Calculated properties

AgSnAsS4 (Imma) was studied in r2SCAN shifted to the HSE06 gap, where its refractive index along the a axis at 589 nm equals 3.69, its real part of the refractive index for E ∥ b at 589 nm equals 3.72 and its real part of the refractive index for E ∥ c at 589 nm equals 3.73. Within r2SCAN+rVV10 shifted to the HSE06 gap, CsKCu2I4 (I222) is found to have a refractive index along the a axis at 589 nm of 1.96, a real part of the refractive index for E ∥ b at 589 nm of 1.95 and a real part of the refractive index for E ∥ c at 589 nm of 1.96.